First-principles data

HSE06 predicts that CaVSe3 (Pnma) has a unit cell volume of 440.6 Å³ and a number of formula units Z of 4.
r2SCAN predicts that Na2ZnSnCl6 (R3) has a unit-cell volume (hexagonal axes, Z = 3) of 747.7 Å³.
r2SCAN predicts that CaVO2 (R-3m) has a cell volume (hexagonal axes) of 137.5 Å³, a number of formula units Z of 3 and a volume per atom of 11.46 Å³.
vdW-DF-cx gives LiNbF6 (lithium niobium fluoride) (No. 225) a cell volume (32 atoms) of 498.3 Å³ and a volume per atom of 15.57 Å³.
rev-vdW-DF2 predicts that Ge2TeSeS5 (Cm) has a unit cell volume of 399.6 Å³, a number of atoms in the cell of 18 and a volume per atom of 22.20 Å³.
r2SCAN gives CsCl-type RuSi a cell volume (2 atoms) of 24.70 Å³ and a volume per atom of 12.35 Å³.
LDA gives BaP (barium phosphide) (No. 187) a unit cell volume (Z = 2) of 126.5 Å³.
r2SCAN+rVV10 predicts that AsGeLiNi5Zn2 (No. 160) has a conventional cell volume (hexagonal axes, Z = 3) of 344.7 Å³.
PBE predicts that Nd3FeP2 (neodymium iron phosphide) (No. 62) has a cell volume V (24 atoms) of 535.7 Å³ and a volume per atom of 22.32 Å³.
r2SCAN+rVV10 predicts that Be2TeSe (Pna21) has a volume of the conventional unit cell of 314.1 Å³ and a number of atoms in the cell of 16.
r2SCAN+rVV10 predicts that RuIn31Sb32 (ruthenium indium antimonide) (No. 215) has a volume of the unit cell (Z = 1) of 2199 Å³.
PET-OMat-S (machine-learned potential) gives C2GeSn (No. 11) a unit-cell volume (8 atoms) of 117.4 Å³ and a volume per atom of 14.67 Å³.
rVV10 gives RhC6N6H3 (No. 162) (remark: doubtful: it relaxed to a cell whose proportions differ from the given one's by over 8%) a volume of the unit cell of 218.7 Å³ and a number of atoms in the cell of 16.
r2SCAN+rVV10 predicts that O7SSi4 (No. 1) has a conventional cell volume (12 atoms) of 180.5 Å³ and a volume per atom of 15.04 Å³.
r2SCAN predicts that ThSe (thorium selenide) (No. 129) has a volume of the conventional unit cell of 105.3 Å³, a number of atoms in the cell of 4 and a volume per atom of 26.32 Å³.
PBEsol predicts that intermetallic CoPd (No. 123) has a volume of the conventional unit cell of 25.40 Å³ and a number of atoms in the cell of 2.
OFR2 gives SrZn3Ag2 (P6/mmm) a cell volume of 114.9 Å³, a number of atoms in the cell of 6 and a volume per atom of 19.16 Å³.
r2SCAN predicts that Li4Be2AlGe (lithium beryllium aluminum germanide) (No. 187) has a unit cell volume of 121.8 Å³ and a number of atoms in the cell of 8.
r2SCAN gives ZrSn2C3 (zirconium tin carbide) (No. 44) a unit cell volume of 196.2 Å³, a number of atoms in the cell of 12 and a volume per atom of 16.35 Å³.
r2SCAN predicts that chalcopyrite As2CdSn has a volume of the unit cell (Z = 4) of 454.4 Å³ and a volume per atom of 28.40 Å³.
HSE06+D3 gives bcc F6S (No. 229) (remark: doubtful: two programs disagree under rev-vdW-DF2) a unit-cell volume (14 atoms) of 191.9 Å³.
PBE+D3+SOC predicts that t-Te has a unit-cell volume (3 atoms) of 101.7 Å³ and a volume per atom of 33.88 Å³.
PW91 gives rock-salt TiN (Fm-3m) a unit cell volume (Z = 4) of 76.61 Å³ and a volume per atom of 9.576 Å³.
r2SCAN gives intermetallic Pt2CoRu5Al8 (No. 139) a cell volume V (Z = 2) of 424.0 Å³.